PdAu2Bi in P4/mmm
functional: DFT-r2SCAN
DOS at EF with SOC: 0.39 per eV per atom

Sc4AuZnC2 in P-6m2
functional: DFT-r2SCAN
DOS at EF with SOC: 0.36 per eV per atom